Compound, Symmetry, Method, Result
In5N3As2, "I4/mmm, No. 139", GGA-PBEsol, volume of the unit cell (20 atoms) 349.9 Å³
SiAl2, "P-3m1, No. 164", GGA-PBEsol, volume of the unit cell 46.03 Å³; number of formula units Z 1
CrTiO3, "R3c, No. 161", r²SCAN+rVV10, "volume of the unit cell (hexagonal axes, 30 atoms) 305.1 Å³"
BaSr4Ca, "P4/mmm, No. 123", r²SCAN, volume of the unit cell 331.1 Å³; number of formula units Z 1
CaTlH, "P4/nmm, No. 129", r²SCAN, volume of the unit cell 122.5 Å³; number of atoms in the cell 6; volume per atom 20.42 Å³
MgWO4, "F-43m, No. 216", r²SCAN, volume of the unit cell (Z = 4) 627.1 Å³
CuF, "P6_3mc, No. 186", PET-OMAD-S (machine-learned potential), volume of the unit cell (4 atoms) 43.83 Å³
HfNb3O8, "C2/m, No. 12", PET-OMat-S (machine-learned potential), volume of the unit cell (24 atoms) 299.0 Å³; volume per atom 12.46 Å³
LiZrPd6, Fm-3m, r²SCAN, volume of the unit cell (Z = 4) 490.6 Å³
BaSrTa2O6, "Amm2, No. 38", PET-MAD-S 1.6 (machine-learned potential), volume of the unit cell 266.9 Å³; number of formula units Z 2
CdBe2Se3, "Cmc2_1, No. 36", r²SCAN+rVV10, volume of the unit cell 483.1 Å³; number of formula units Z 4; volume per atom 20.13 Å³
Ba2Ga5Sn3, P-4m2, r²SCAN, volume of the unit cell 264.6 Å³; number of formula units Z 1